{"compound": "Mg14MnFeO16", "space_group": "Pmmm", "method": "r²SCAN+U", "single-crystal elastic constant C44 [GPa]": 142, "single-crystal elastic constant C55 [GPa]": 136, "single-crystal elastic constant C66 [GPa]": 138}
{"compound": "V4MoRu3", "space_group": "Pmmm, #47", "method": "DFT (r2SCAN)", "single-crystal elastic constant C11 [GPa]": 424, "single-crystal elastic constant C12 [GPa]": 173, "single-crystal elastic constant C13 [GPa]": 162, "single-crystal elastic constant C22 [GPa]": 400, "single-crystal elastic constant C23 [GPa]": 193, "single-crystal elastic constant C33 [GPa]": 405}
{"compound": "Mn4Co3", "space_group": "R-3", "method": "DFT (r2SCAN)", "single-crystal elastic constant C11 [GPa]": 322, "single-crystal elastic constant C12 [GPa]": 98.8, "single-crystal elastic constant C13 [GPa]": 86.9, "single-crystal elastic constant C33 [GPa]": 336, "single-crystal elastic constant C44 [GPa]": 94.0, "single-crystal elastic constant C14 [GPa]": -13.7}
{"compound": "La2BC2", "space_group": "C2/m, #12", "method": "DFT (r2SCAN)", "remark": "elastically unstable", "single-crystal elastic constant C11 [GPa]": 195, "single-crystal elastic constant C12 [GPa]": 47.7, "single-crystal elastic constant C13 [GPa]": 37.2, "single-crystal elastic constant C22 [GPa]": 207, "single-crystal elastic constant C23 [GPa]": 29.9, "single-crystal elastic constant C33 [GPa]": 288}